Crystal	Space group	Theory	Spontaneous polarisation [μC/cm²]	Switching barrier upper bound [meV/atom]	Polar well depth upper bound [meV/atom]	Ideal switching field upper bound [MV/cm]	Non-polar reference's energy above the crystal [meV/atom]
RbGeBr3	R3m	r2SCAN+rVV10	19.1	5.5	5.5	2.2	5.5
Sr2YAlS5	Cmc21	r²SCAN	31.6	182	171	97.1	171